Computed values

DFT (r2SCAN) run on Lu (R-3m) finished: reflectance (450 nm) = 52 %, reflectance (550 nm) = 52 %, reflectance (633 nm) = 53 %, reflectance (650 nm) = 54 %
DFT (r2SCAN) run on 2H-MoS2 (P63/mmc), C on S's site next to W on Mo's site finished: transition level above valence band (0/-1) = 0.38 eV
DFT (r2SCAN) run on Ti6IrSb (Pm-3) finished: nearest neighbours (Ti–Ti) = 2.42 Å, nearest neighbours (Ti–Ir) = 2.82 Å, nearest neighbours (Ti–Sb) = 2.88 Å
DFT (r2SCAN) run on protactinium molybdenum silicide Pa2MoSi2 (P4/mbm) finished: interband ε2 (3 eV) = 17, interband ε2 (5 eV) = 9.1